| formula | symmetry | theory | remark | result | observed |
|---|---|---|---|---|---|
| tetragonal PdRh | P4/mmm | PBEsol | - | electronic density of states near the Fermi level (within about 0.4 eV) 1.657 states/eV per atom; Hill shear modulus 103.2 GPa; Hill Young's modulus E_H 271.9 GPa; highest phonon frequency at q = 0 for the cell used in the calculation 236.7 cm⁻¹; ΔH_mix from the Fm-3m end members Pd and Rh 106.6 meV/atom; Poisson's ratio from the Hill-averaged bulk and shear moduli 0.317 | - |
| tetragonal BaMnS2 | P4/nmm | r2SCAN+rVV10 | - | D_calc 4.35 g cm⁻³; energy above the convex hull of competing phases 37 meV/atom; cohesion energy 4.75 eV/atom | BaMnS2 (SrZnO2 type, Pnma): density = 4.19 g/cm³ (X-ray diffraction) |
| tetragonal ordered Al0.5Sc0.25In0.25N | P4mm | PET-OMAD-S (machine-learned potential) | - | C44 12.96 GPa; Poisson's ratio from the Hill-averaged bulk and shear moduli 0.371; longitudinal sound speed in the polycrystalline material 7.205 km s⁻¹; shear sound speed (polycrystalline) 3.266 km s⁻¹; Debye temperature derived from elastic moduli 504.3 K | - |
| monoclinic Li3BiS3 | P2_1/m | r2SCAN+rVV10 | or more | largest principal value of the conduction-band effective mass tensor 50 m_0 | - |